DFT results

Crystal & Symmetry & Method & Remark & Result \\
\hline
CaPbCdO2Cl2 & Cm & r²SCAN+rVV10 & - & unit cell volume (14 atoms) 284.1 Å³ \\
L12 Ir$_{3}$Ta & - & r²SCAN & - & unit cell volume (Z = 1) 59.24 Å³; volume per atom 14.81 Å³ \\
AlLaSn & #187 & DFT-LDA & - & unit cell volume 75.46 Å³; number of atoms in the cell 3 \\
Ti & Im-3m & SevenNet-l3i5 (machine-learned potential) & - & volume of the unit cell 34.36 Å³; number of atoms in the cell 2; volume per atom 17.18 Å³ \\
orthorhombic GeS & #62 & rev-vdW-DF2 & - & conventional cell volume 167.3 Å³; number of formula units Z 4; volume per atom 20.92 Å³ \\
MgMoRh$_{2}$ & #123 & BLYP & - & volume of the unit cell 62.37 Å³; number of formula units Z 1 \\
Ca$_{3}$OZn & #221 & r²SCAN+rVV10 & - & unit cell volume 109.6 Å³; number of atoms in the cell 5 \\
Cd$_{3}$Cu$_{2}$PtY$_{3}$ & #189 & r²SCAN & - & cell volume V 192.0 Å³; number of atoms in the cell 9; volume per atom 21.34 Å³ \\
HfO$_{4}$S$_{4}$W$_{3}$ & #65 & MACE-MPA-0 (machine-learned potential) & doubtful: it relaxed to a cell whose proportions differ from the given one's by over 8% & volume of the unit cell 401.4 Å³; number of atoms in the cell 24 \\
AlAs$_{2}$BGa$_{2}$N$_{2}$ & #156 & WC & - & unit-cell volume (Z = 1) 117.6 Å³ \\
RhRu$_{2}$ & #155 & PET-OMat-S (machine-learned potential) & - & volume of the conventional unit cell (hexagonal axes) 249.1 Å³; number of formula units Z 6; volume per atom 13.84 Å³ \\
Al$_{4}$InNi$_{8}$SnY$_{2}$ & #12 & HSE & - & unit-cell volume 492.8 Å³; number of formula units Z 2; volume per atom 15.40 Å³ \\
Cl$_{8}$Li$_{6}$Zn & #225 & HSE & - & unit-cell volume (Z = 4) 1081 Å³ \\
GaTi$_{3}$ & #59 & HSE & - & unit cell volume (8 atoms) 129.5 Å³; volume per atom 16.18 Å³ \\
NbO$_{6}$SbSr$_{2}$ & #25 & MACE-MPA-0 (machine-learned potential) & doubtful: it relaxed to a cell whose proportions differ from the given one's by over 8% & conventional cell volume 166.4 Å³; number of formula units Z 1 \\
CuK$_{2}$NbS$_{4}$ & #70 & PBE+D3 & - & cell volume V (Z = 8) 1610 Å³ \\